Task: estimate the r²SCAN+U result for MoScBa2O6 (space group I4/mmm).
Answer: principal EFG component V_zz at the Ba site -3.64 ×10²¹ V/m², electric field gradient asymmetry η at the barium nucleus 0.00, magnitude of e²qQ/h at the Ba site 20.7 MHz, maximum barium nuclear quadrupole resonance (NQR) frequency 10.4 MHz, principal EFG component V_zz at the Sc site 2.01 ×10²¹ V/m² and electric field gradient asymmetry η at the scandium nucleus 0.02